First-principles data

K2NaTcO4 [I-4, No. 82]
functional: DFT-r2SCAN
CBM effective mass: 2.10 m0

PbAs2O4 [P2_1/c, No. 14]
functional: DFT-r2SCAN
V_zz(Pb): -30.0 ×10²¹ V/m²
η of the EFG at Pb: 0.32

Pd2Pb [P6_3/mmc, No. 194]
functional: PET-MAD-S 1.6 (machine-learned potential)
volume: 18 Å³ per atom

Bi12NiO20 [C2, No. 5]
functional: r2SCAN+U
Ni magnetic moment: 1.93 μ_B